| crystal | space group | method | result |
|---|---|---|---|
| HfSe2 (hafnium selenide) | #166 | PET-OMat-S+D3(BJ) (machine-learned potential) | cell volume (hexagonal axes, 9 atoms) 224.7 Å³ |
| In3PAsN | #6 | PW91 | cell volume (Z = 2) 286.2 Å³ |
| Fe2Al3Si (iron aluminum silicide) | #227 | r²SCAN | unit cell volume (96 atoms) 1235 Å³ |
| Mg2NiO4 (magnesium nickel oxide) | #65 | PBEsol | unit cell volume 140.7 Å³; number of atoms in the cell 14 |
| wurtzite GaP | #186 | LDA | unit cell volume (Z = 2) 79.52 Å³; volume per atom 19.88 Å³ |
| MgZn3 | P63/mmc | r²SCAN | conventional cell volume 124.3 Å³; number of formula units Z 2 |
| U2CoIr3 intermetallic | #194 | r²SCAN | unit cell volume (Z = 2) 206.2 Å³ |
| Pb3NiTa2O9 | Cm | PBE+U | unit cell volume (30 atoms) 410.7 Å³; volume per atom 13.69 Å³ |
| Re4As5S4 | #216 | r²SCAN | unit cell volume (52 atoms) 982.3 Å³ |
| In4B2P5As | #156 | SevenNet-0+D3(BJ) (machine-learned potential) | volume of the conventional unit cell 243.0 Å³; number of formula units Z 1 |
| CaMgHgCl6 (calcium magnesium mercury chloride) | #163 | r2SCAN+rVV10 | cell volume V (Z = 2) 442.4 Å³ |
| TiTa2CN2 | #156 | HSE06 | volume of the unit cell (Z = 1) 63.76 Å³; volume per atom 10.63 Å³ |
| Li2WO3(TeO3) | #14 | revPBE+D3 | unit cell volume 481.2 Å³; number of atoms in the cell 40 |
| Hf2TaMoC4 (hafnium tantalum molybdenum carbide) | #166 | r²SCAN | unit cell volume (hexagonal axes) 550.1 Å³; number of atoms in the cell 48 |
| BaMnO4 (barium manganese oxide) | #88 | r²SCAN | cell volume V (24 atoms) 371.8 Å³ |
| VGa | Cmcm | LDA | unit cell volume 107.5 Å³; number of formula units Z 4; volume per atom 13.44 Å³ |
| Sc4CBi2 | #139 | HSE06 | cell volume 304.5 Å³; number of atoms in the cell 14 |
| YCuSTe | #166 | HSE12 | cell volume V (hexagonal axes) 571.0 Å³; number of atoms in the cell 24; volume per atom 23.79 Å³ |
| Rb2O6IBr | R3m | LDA | conventional cell volume (hexagonal axes) 499.3 Å³; number of formula units Z 3 |
| ZrNi2Sb | Fm-3m | PBEsol | cell volume V 242.6 Å³; number of atoms in the cell 16; volume per atom 15.16 Å³ |
| SrCaS2 (strontium calcium sulfide) | #123 | PET-OMat-S (machine-learned potential) | unit cell volume 102.8 Å³; number of atoms in the cell 4 |
| orthorhombic CaGeO3 perovskite | - | revPBE+D3 | conventional cell volume (20 atoms) 211.2 Å³ |
| Pt2Zn intermetallic | #10 | r²SCAN | unit cell volume 87.42 Å³; number of formula units Z 2 |
| TaGe (tantalum germanide) | #216 | PET-OMAD-S (machine-learned potential) | unit cell volume (Z = 4) 192.5 Å³ |